First-principles data

We ran DFT (r2SCAN) on NbGe$_{5}$ in I4/mcm and found that its net magnetic moment is 0.00 μB per formula unit.

When Fe$_{3}$PtNi$_{4}$ in Cmmm is calculated with hybrid DFT (HSE06) (remark: another spin order may be lower), the net magnetic moment is 13.07 μB per formula unit.

When tolbachite (copper(II) chloride) is calculated with DFT-LDA, the net magnetic moment is 0.00 μB per formula unit.

When CaSnGe in Cmcm is calculated with r2SCAN+rVV10, the net magnetic moment is 0.00 μB per formula unit.

We ran DFT (r2SCAN) on Sc3As2Se in Pmmn and found that its net magnetic moment is 0.00 μB per formula unit.

When HoScB4 in P6/mmm is calculated with DFT (r2SCAN) (remark: 4f moments left out), the net magnetic moment is 0.00 μB per formula unit.

We ran rev-vdW-DF2+SOC on Pt2Ni3 in I4/mmm and found that its net magnetic moment is 2.22 μB per formula unit.

When YMoSbO$_{7}$ in P2$_{1}$/c is calculated with r2SCAN+rVV10, the net magnetic moment is 0.00 μB per formula unit.